tetragonal W2Mo in I4/mmm was studied in r2SCAN meta-GGA, where its Re(ε) at 633 nm equals 5.4 and its ε2 at 633 nm equals 29.
Within r2SCAN meta-GGA, triclinic SrCaCu(PO4)2 in P-1 is found to have an effective mass of holes at 2° to the a-axis of 21 m_e.
α-BeCl2 in Ibam was studied in r2SCAN+rVV10, where its root-mean-square displacement of beryllium atoms along a at 298 K equals 0.176 Å, its root-mean-square displacement of beryllium atoms along b at 298 K equals 0.171 Å, its rms displacement of Be along c at 298 K equals 0.119 Å, its root-mean-square displacement of chlorine atoms along a at 298 K equals 0.184 Å, its root-mean-square displacement of chlorine atoms along b at 298 K equals 0.180 Å and its rms displacement of Cl along c at 298 K equals 0.136 Å.
monoclinic HfVSe2Te2 in P2/m was studied in rVV10, where its formation energy from the elements equals -0.7 eV atom⁻¹.
Within DFT (PBEsol), monoclinic Mg8SeSTe6 in Pm is found to have a polycrystalline longitudinal sound velocity of 3.934 km/s, a transverse sound velocity vt of the polycrystalline aggregate of 1.832 km/s and a Debye temperature ΘD from the average sound velocity of 195.9 K.
Within rSCAN, cesium sodium scandium chloride double perovskite (+1% (001) biaxial strain) (remark: doubtful) is found to have a harmonic mean of the directional hole effective masses of 1.771 m_e.
monoclinic Nb2Se in C2/m was studied in DFT (PBEsol), where its net magnetic moment μ equals 0.0 Bohr magnetons per atom.
Within r2SCAN+U shifted to the HSE06 gap, orthorhombic Na2CoGeO4 in Pmn21 is found to have an index of refraction along a at a wavelength of 589 nm of 1.74, a refractive index for 589 nm light polarised parallel to the b-axis of 1.71 and a nc(589 nm) of 1.72.
Al3P2As in P3m1 (at 1 GPa) was studied in DFT (PBEsol), where its frequency of the lowest Γ-point optical mode (negative values denote imaginary frequencies) equals 73.71 cm-1, its mean κ_lat (T = 300 K) equals 46.35 W/(m·K), its in-plane (⊥ c) lattice thermal conductivity at room temperature equals 52.13 W/(m·K), its lattice thermal conductivity parallel to c (300 K) equals 34.79 W/(m·K) and its directionally averaged lattice thermal conductivity at room temperature without isotope scattering equals 46.35 W/(m·K).
RbI(110) covered by MgSe2(110) was studied in r2SCAN+rVV10 with HSE06 band edges, where its ΔEv (MgSe2 relative to RbI) equals 1.28 eV and its ΔEc (MgSe2 relative to RbI) equals -0.655 eV.
Within r2SCAN+rVV10, BaSiO3(001) on Bi2O2Se(112) is found to have an interfacial work of separation of 0.853 J/m2, a shortest interatomic distance across the interface of 2.35 Å and an interfacial dipole of -1.25 eV.
Within r2SCAN meta-GGA, rhombohedral ScAl3Te6 in R3 is found to have a formation energy from the elements of -0.6 eV atom⁻¹.